r2SCAN+rVV10 gives monoclinic HfCl2 (P21/m) an electron effective mass along b of 0.22 m0, a m_n* at 3° to the bc-plane normal of 3.8 m0 and an electron effective mass m_e* at 3° from c of 28 m0.

r2SCAN predicts that Ti2Ni4Cu3 (P-3m1) has a Ti 3d orbital occupancy per atom of 3.0, an E_F-referenced center of mass of the occupied Ti 3d partial DOS of -2.57 eV, a Ni 3d orbital occupancy per atom of 8.9, an E_F-referenced center of mass of the occupied Ni 3d partial DOS of -2.17 eV, a Cu 3d orbital occupancy per atom of 9.7 and an E_F-referenced center of mass of the occupied Cu 3d partial DOS of -3.19 eV.